{"compound": "monoclinic Ba2Nb2O7(110) slab", "space_group": "C2/m, monoclinic", "system": "film thickness 12.4 Å", "method": "HSE06", "mean nearest-neighbour (NN) spacing [Å]": 1.970, "slab thickness between the outermost nuclei [Å]": 11.09, "minimum nearest-neighbour distance [Å]": 1.800}